Calculated properties

orthorhombic Ta3Pd (Cmmm) / PET-OMat-S (machine-learned potential) / volume: 17.4 Å³ per atom
Sc4PdZn2In (R-3m) / r2SCAN / quadrupole coupling size (Zn): 1.71 MHz / highest NQR line (Zn): 0.513 MHz / field gradient Vzz (In): -3.05 ×10²¹ V/m² / field gradient's asymmetry (In): 0.00 / quadrupole coupling size (In): 56.9 MHz / highest NQR line (In): 9.48 MHz
monoclinic CoNi2Au3Sn6 (C2/m), (1 0 0) face, 19.0 Å film / HSE06 (remark: doubtful: it includes the strain energy of another functional's geometry) / surface energy: 1.18 J/m²
orthorhombic Hf3TiCN3 (Pmmm) / MACE-MPA-0 (machine-learned potential) / lowest optical phonon at the zone centre (negative if imaginary): 110.1 cm⁻¹
tetragonal Sr2SnAs2 (P4/mbm) / r²SCAN+rVV10 / field gradient Vzz (As): -23.1 ×10²¹ V/m² / field gradient's asymmetry (As): 0.72 / quadrupole coupling size (As): 174 MHz / highest NQR line (As): 93.9 MHz
YNi4As2 (P42/mnm), (110) surface, ending in Y2As2 over 2 Ni / r2SCAN / work function: 3.28 eV
CsCl-type LaMg, (1 0 0) face, outermost layer La, subsurface Mg and, on the other side, outermost layer Mg, subsurface La / r2SCAN / mean surface energy: 0.89 J/m² / mean tensile surface stress averaged over directions: 1.0 N/m
rhombohedral Bi3InTe6 (R3m), at 300 K / r²SCAN+rVV10 / cubic forces at classical thermal displacements percent of harmonic: 22 / four phonon percent of heat carrying phonons scattering: 13 / tunnelling percent of conductivity: 18